Calculated properties

C₁₂H₁₂NaO₁₂Y in C222₁ was studied in r²SCAN+rVV10, where its mdh* equals 5.5 m₀, its effective density of states at the valence band edge at room temperature equals 3.3e+20 per cm³ and its E(VB) − E(VB−1) equals 0.27 eV. SbAsP2 in Cm was studied in r²SCAN+rVV10, where its mdh* equals 0.52 m₀, its effective density of states at the valence band edge at room temperature equals 9.5e+18 per cm³ and its E(VB) − E(VB−1) equals 1.42 eV. Within r²SCAN+rVV10, Br2 S2 Ta1 in P1̄ is found to have a mdh* of 4.9 m₀, an effective density of states at the valence band edge at room temperature of 2.7e+20 per cm³ and an E(VB) − E(VB−1) of 0.97 eV. Within r²SCAN+rVV10, sodium gold bromide (NaAuBr₄) in P2₁/c is found to have a mdh* of 4.0 m₀, an effective density of states at the valence band edge at room temperature of 2e+20 per cm³ and an E(VB) − E(VB−1) of 0.00 eV. Within r²SCAN+rVV10, DyPoBr in Pmmn is found to have a mdh* of 0.76 m₀, an effective density of states at the valence band edge at room temperature of 1.7e+19 per cm³ and an E(VB) − E(VB−1) of 0.71 eV. Within r²SCAN+rVV10, C₁₂H₁₂BN₈O₄PbRe in P1̄ is found to have a mdh* of 6.3 m₀, an effective density of states at the valence band edge at room temperature of 4e+20 per cm³ and an E(VB) − E(VB−1) of 0.09 eV. O13 Re2 S2 in Pba2 was studied in r²SCAN+rVV10, where its mdh* equals 10 m₀, its effective density of states at the valence band edge at room temperature equals 8.4e+20 per cm³ and its E(VB) − E(VB−1) equals 0.00 eV. Within r²SCAN+rVV10, C₄H₆O₄Zn in P2₁/c is found to have a mdh* of 8.6 m₀, an effective density of states at the valence band edge at room temperature of 6.3e+20 per cm³ and an E(VB) − E(VB−1) of 0.00 eV. Within r²SCAN+rVV10, indium chloride (InCl₅) in P2/m is found to have a mdh* of 17 m₀, an effective density of states at the valence band edge at room temperature of 1.7e+21 per cm³ and an E(VB) − E(VB−1) of 0.00 eV. copper cadmium chloride (Cu₂Cd₃Cl₈) in C2/m was studied in r²SCAN+rVV10, where its mdh* equals 7.6 m₀, its effective density of states at the valence band edge at room temperature equals 5.2e+20 per cm³ and its E(VB) − E(VB−1) equals 0.01 eV. C₁₆H₃₆I₈N₄O₄Pb₃ in P1̄ was studied in r²SCAN+rVV10, where its mdh* equals 3.6 m₀, its effective density of states at the valence band edge at room temperature equals 1.7e+20 per cm³ and its E(VB) − E(VB−1) equals 0.04 eV. Within r²SCAN+rVV10, Br2 Ce1 O1 in P2₁/m is found to have a mdh* of 8.7 m₀, an effective density of states at the valence band edge at room temperature of 6.4e+20 per cm³ and an E(VB) − E(VB−1) of 0.00 eV.